| Formula | Symmetry | Method | Mean electron effective mass [electron masses] |
|---|---|---|---|
| tetragonal MgZn$_{4}$STe$_{4}$ | I-4, No. 82 | HLE16 | 0.20 |
| CsH4F5 | I41/a | r2SCAN | 0.60 |
| monoclinic Pr$_{4}$B$_{4}$O$_{11}$F$_{2}$ | C2/c, No. 15 | r2SCAN | 3.10 |
| triclinic Ti$_{19}$O$_{30}$ | P1, No. 1 | r2SCAN+U | 36.00 |
| triclinic C$_{9}$H$_{10}$NO$_{9}$Tb | P-1, No. 2 | r2SCAN+rVV10 | 21.00 |
| orthorhombic MgGa$_{2}$O$_{4}$ | Cmcm, No. 63 | r2SCAN | 0.28 |